DFT results

| Formula | Symmetry | Functional | Position of the reflectivity dip [nm] | Reflectance at the dip [%] |
|---|---|---|---|---|
| Sr2Cu4GaGe3 | P-4m2, no. 115 | r2SCAN | 430 | 26 |
| Ba2Cu3AgSb4 | P-4m2, no. 115 | r2SCAN+rVV10 | 670 | 33 |
| Y6Ru5Ag | Immm, no. 71 | r2SCAN | 410 | 38 |
| CaMg2 | Fd-3m, no. 227 | r2SCAN | 440 | 53 |
| CoNbTe5 | Cmcm, no. 63 | r2SCAN+rVV10 | 720 | 42 |
| Ca2AgSb | P4/mmm, no. 123 | r2SCAN+rVV10 | 530 | 39 |
| TaRh6Be5 | Immm | r2SCAN | 470 | 47 |
| Ba2CuAsP | Pmmn, no. 59 | r2SCAN+rVV10 | 700 | 30 |
| BaPdAl2 | Cmcm, no. 63 | r2SCAN | 410 | 34 |
| K2CdTl3 | Cm, no. 8 | r2SCAN | 690 | 45 |
| HfCuGa2 | Cmcm, no. 63 | r2SCAN | 520 | 47 |
| Ti2Pd9In | P4/mmm | r2SCAN | 460 | 61 |
| Mg3IrAl3Si2 | P-62m, no. 189 | r2SCAN | 740 | 44 |
| Ti7TaN8 | Fm-3m | r2SCAN | 400 | 12 |
| LaIrAsO | P4/nmm, no. 129 | r2SCAN | 400 | 29 |
| CaZrSb2 | R-3m | r2SCAN+rVV10 | 590 | 30 |
| PaPd6Cu | P4/mmm | r2SCAN | 550 | 49 |
| MnCo3H4 | Pm-3m | r2SCAN | 400 | 48 |
| Li8Hg2In | R-3m, no. 166 | r2SCAN | 440 | 32 |
| Zr4GaC2Bi | P-6m2, no. 187 | r2SCAN | 450 | 40 |
| YPd3Pt2 | R-3m, no. 166 | r2SCAN | 470 | 39 |
| TiNiRhPd | Pmmm, no. 47 | r2SCAN | 400 | 65 |
| Ba5YO6 | C2/m, no. 12 | r2SCAN | 670 | 1 |
| Sr3Ge4Si2 | C2/m | r2SCAN | 580 | 38 |
| TcBe22 | Fd-3m, no. 227 | r2SCAN | 600 | 51 |
| Y3Se4 | C2/m, no. 12 | r2SCAN+rVV10 | 740 | 7 |
| Ba6Sr2RhAu | Fm-3m, no. 225 | r2SCAN | 460 | 43 |
| LaPd2Au | P4/mmm, no. 123 | r2SCAN | 520 | 41 |
| Hf2TiRh3 | P-3m1, no. 164 | r2SCAN | 560 | 32 |
| YAu2Al4Si | P4/nmm, no. 129 | r2SCAN | 670 | 50 |
| Mg8Ir2Sn | Immm | r2SCAN | 560 | 54 |
| rutile-type IrO2 | - | r2SCAN | 520 | 12 |